According to linear response in r2SCAN, Co3 In1 Zr3 in Cmcm has an electron-phonon coupling λ of 0.42.
According to linear response in r2SCAN, Zr3NiRuRhIn3 in P-6 has an electron-phonon coupling λ of 0.86.
At the linear response in r2SCAN level, Ti7N8 in Fm-3m (spin-orbit: if heavy) shows an electron-phonon coupling λ of 0.53.